Calculated properties

crystal  space group  theory  valence spin splitting [meV]  valence spin splitting coefficient α [eV Å]  conduction spin splitting [meV]  conduction spin splitting coefficient α [eV Å]
KBa4Ti5O14F  P4/mmm  r2SCAN+SOC  0.00  0.00  0.00  0.00